r2SCAN+rVV10 predicts that tetragonal AlKPo$_2$ (I4/mcm) has an electron DOS mass m$_{de}$ of 0.31 mₑ, a conduction band effective density of states N$_c$ at 300 K of 4.3e+18 cm^-3, an energy distance from the lowest conduction band to the next of 1.54 eV, an effective mass (holes) of 0.59 mₑ, a hole DOS mass m$_{dh}$ of 1.8 mₑ and an effective DOS N$_v$ (T = 300 K) of 5.9e+19 cm^-3.
r2SCAN+rVV10 gives monoclinic Ag$_3$BaSb$_2$ (C2/m) an ε$_2$^inter(0.5 eV) of 17, an ε$_2$^inter(0.75 eV) of 11, an ε$_2$^inter(1 eV) of 11, an ε$_2$^inter(1.25 eV) of 11, an ε$_2$^inter(1.5 eV) of 14 and an ε$_2$^inter(2 eV) of 14.
r2SCAN + spin-orbit coupling gives hole transport in rhombohedral Sr$_6$YGaB$_6$O$_{18}$ (R$\bar{3}$) (remark: The holes are so heavy that they may hop rather than move in bands, which the calculation assumes) a maximum power factor divided by relaxation time at 300 K of 5.6 ×10¹⁰ W/(m K² s), a maximum power factor divided by relaxation time at 600 K of 6.0 ×10¹⁰ W/(m K² s) and a maximum power factor divided by relaxation time at 900 K of 5.5 ×10¹⁰ W/(m K² s).
r2SCAN gives tetragonal RhNi$_4$Ca$_2$As$_3$ (P$\bar{4}$m2) an average volume per atom of 15.9 Å³/atom.
r2SCAN with HSE06 band edges gives the $\mathrm{Ga_{Zn}}$ defect in tetragonal Ga$_2$ZnSiAs$_4$ (I$\bar{4}$2m) a donor level (+1/0) above E$_v$ of 1.67 eV and a donor level (+1/0) below E$_c$ of 0.01 eV.
r2SCAN+rVV10 predicts that orthorhombic ordered Hg$_{0.5}$Zn$_{0.5}$Se (Pna2$_1$) has an average electron effective mass of 0.06 mₑ.
HSE06 predicts that monoclinic Ga$_4$HgAs$_4$S (Cm) has a calculated band gap of 1.07 eV.
r2SCAN+rVV10 predicts that Ru2TeSe3 (Pm) has a 4p-projected electron count per Se site in the occupied bands of 4.2 and a Se 4p-band center vs. E$_F$ (occupied states) of -4.39 eV.
r2SCAN+D3(BJ)-ATM gives tetragonal AuRb$_2$K$_3$O$_2$Te (P$\bar{4}$m2) (remark: doubtful) a harmonic mean of the directional hole effective masses of 2.031 mₑ.
r2SCAN predicts that monoclinic Au$_4$Cu$_3$Ni$_2$ (C2/m) has a formation energy of 0.04 eV atom⁻¹.
r2SCAN gives cubic Ir$_6$RuV (Pm$\bar{3}$m) (remark: the magnetic order is undecided) a net magnetization of 0.06 Bohr magnetons per atom.
r2SCAN predicts that a tetragonal Sn$_3$Sr$_5$(101) slab (I4/mcm) (terminated by Sr over Sn) has a work function of 3.12 eV.
r2SCAN gives rhombohedral barium cyanate (R$\bar{3}$c) (temp. 600 K) a cubic force at classical thermal amplitudes (% of harmonic) of 16, a four-phonon percentage of the total scattering rate of heat-carrying phonons of 30 and a percentage contribution of tunneling to thermal conductivity of 41.
r2SCAN+rVV10 predicts that monoclinic PtLa$_4$AsTe$_2$ (P2/m) has a real permittivity ε′ at 633 nm of 6.6 and an Im(ε) at 633 nm of 4.2.
Boltzmann equation in r2SCAN, with Pb's mass set to 118.7 predicts that PbTa2O6 (C2/c) (temperature: 300, mass of: Pb, mass: 118.7) has a coherence fraction κ$_C$/(κ$_P$ + κ$_C$) at 300 K from r2SCAN BTE calculations with one element's mass modified of 8.58 %, a 4-phonon to total scattering rate ratio τ$_{4ph}$⁻¹/τ$_{tot}$⁻¹ for heat-carrying modes with one element's mass rescaled (phonon BTE, r2SCAN, 300 K) of 7.2 %, a phonon mean free path at 50% cumulative lattice thermal conductivity at 300 K (BTE, r2SCAN, one element's mass changed) of 31.1 nm, a BTE-calculated LTC along the a axis at 300 K using r2SCAN with one element assigned a different mass of 3.73 W/(m·K), a b-direction κ$_{ph}$ at 300 K from the Peierls–Boltzmann equation at the r²SCAN level, with one element assigned a different atomic mass of 4.53 W/(m·K) and a κ$_L$ along c at 300 K (r2SCAN BTE, mass of one atomic species changed) of 5.58 W/(m·K).
r2SCAN gives monoclinic Pd$_8$PtFeMn$_2$ (Cm) a net magnetization of 1.20 Bohr magnetons per atom.